Calculated properties

## Ag₃W gate on HfO₂
DFT-r2SCAN results
remark: a learned potential made the glass; this method failed a lab check: effective work function on HfO₂
effective metal work function: 4.035 eV